Calculated properties

## Ge2 Nb1 Sc2 Ta1 (space group P-4m2, no. 115)
MS1 results
volume: 18.8 Å³ per atom

## C₇H₉N₃O (space group P2₁/c, no. 14)
r²SCAN+rVV10 results
energy above hull: 178 meV/atom
cohesive energy: 4.78 eV/atom
density: 1.39 g/cm³